Calculated properties

DFT-PBE gives GeSiCSn [#156] a unit cell volume of 76.03 Å³, a number of atoms in the cell of 4 and a volume per atom of 19.01 Å³.